formula & symmetry & system & theory & result \\
\hline
MgZnGeO$_4$ & Imma & - & rigid-ion Morse (force field) & lowest zone-centre optic mode frequency (negative when imaginary) 151.5 cm-1 \\
Zr$_6$CO$_5$ & P4/mmm & - & PBEsol & lowest zone-centre optic mode frequency (negative when imaginary) 56.23 cm-1; ab-plane electron-phonon resistivity at 300 K 26.04 μΩ-cm; phonon-limited resistivity along the c axis at 300 K 745.3 μΩ-cm; e-ph coupling constant 0.747; electron mean free path at 300 K 3.945 nm \\
CaSnSSe & Pmm2 & - & PBEsol & lowest zone-centre optic mode frequency (negative when imaginary) 30.83 cm-1 \\
Sr5CaAg4Hg2 & C2/m & on the lattice of Sr5CaAg4Zn2 & PBEsol & lowest zone-centre optic mode frequency (negative when imaginary) 28.57 cm-1 \\
CsCO3 & R-3c & - & r2SCAN & lowest zone-centre optic mode frequency (negative when imaginary) -30.96 cm-1 \\
Y$_3$Ir$_2$AgIn$_3$ & P-62m & - & PET-OMat-S (machine-learned potential) & lowest zone-centre optic mode frequency (negative when imaginary) 62.99 cm-1 \\
tetradymite Bi$_2$Te$_2$S & - & -1% uniaxial strain along [11-20] & LDA & lowest zone-centre optic mode frequency (negative when imaginary) 43.10 cm-1 \\
beta-WO$_3$ & Pbcn & at 12 GPa & HSE06 & lowest zone-centre optic mode frequency (negative when imaginary) -101.7 cm-1 \\
NaBiSTe & R3m & - & PET-OMAD-S (machine-learned potential) & lowest zone-centre optic mode frequency (negative when imaginary) 76.33 cm-1 \\
PbCdSn$_2$Se$_4$ & Pmmm & - & N12 & lowest zone-centre optic mode frequency (negative when imaginary) -56.43 cm-1 \\
SrSe & R3m & - & PBEsol & lowest zone-centre optic mode frequency (negative when imaginary) 91.34 cm-1; κ$_l$,avg (300 K) 5.391 W m⁻¹ K⁻¹; 300 K lattice thermal conductivity (LTC) transverse to the c axis 5.276 W m⁻¹ K⁻¹; κ$_L$ along the c axis at 300 K 5.622 W m⁻¹ K⁻¹; isotropic average of the lattice thermal conductivity tensor at 300 K in the absence of isotopic disorder 5.560 W m⁻¹ K⁻¹ \\
Fe$_3$Au$_8$ & C2/m & - & PBEsol & lowest zone-centre optic mode frequency (negative when imaginary) 38.65 cm-1 \\
CsAg$_2$Cl$_3$ & Immm & on the lattice of RbAg2Cl3 & PBEsol & lowest zone-centre optic mode frequency (negative when imaginary) 28.27 cm-1; mean clamped-ion dielectric constant 3.968; orientationally averaged refractive index in the long-wavelength limit 1.992 \\
NaCaLaBr$_6$ & P3 & - & HISS & lowest zone-centre optic mode frequency (negative when imaginary) 50.92 cm-1 \\
Ti6MoSn & Pm-3 & - & HSE06 & lowest zone-centre optic mode frequency (negative when imaginary) 85.45 cm-1 \\
SiP & P-3m1 & +1% biaxial strain in the (0001) plane & rev-vdW-DF2 & lowest zone-centre optic mode frequency (negative when imaginary) 106.5 cm-1 \\
Ca$_2$Co$_3$Ag & R-3m & - & PBEsol & lowest zone-centre optic mode frequency (negative when imaginary) 118.5 cm-1 \\
ScPtPd$_2$ & P4/mmm & at 15 GPa & HSE06 & lowest zone-centre optic mode frequency (negative when imaginary) 144.6 cm-1 \\
NaAg$_3$ZrS$_4$ & P-43m & - & r2SCAN & lowest zone-centre optic mode frequency (negative when imaginary) 37.48 cm-1; mean clamped-ion dielectric constant 4.761; orientationally averaged refractive index in the long-wavelength limit 2.182; birefringence (n$_e$ − n$_o$) 0.000 \\
Ba$_2$AuSi & R3m & - & PBEsol & lowest zone-centre optic mode frequency (negative when imaginary) 56.87 cm-1; ab-plane electron-phonon resistivity at 300 K 64.73 μΩ-cm; phonon-limited resistivity along the c axis at 300 K 128.7 μΩ-cm; e-ph coupling constant 0.521; electron mean free path at 300 K 4.205 nm \\
RbTlSb$_2$S$_4$ & C2 & - & r2SCAN & lowest zone-centre optic mode frequency (negative when imaginary) 20.17 cm-1 \\
Cs$_2$ScLuS$_4$ & P-3m1 & - & PBEsol & lowest zone-centre optic mode frequency (negative when imaginary) 43.94 cm-1; mean clamped-ion dielectric constant 5.793; orientationally averaged refractive index in the long-wavelength limit 2.407; birefringence (n$_e$ − n$_o$) -0.182 \\
rhombohedral Bi & - & +1.5% uniaxial strain along [1-100] & HSE12s & lowest zone-centre optic mode frequency (negative when imaginary) 87.38 cm-1 \\
InAl$_3$P$_3$Sb & Amm2 & - & PBEsol & lowest zone-centre optic mode frequency (negative when imaginary) 13.65 cm-1 \\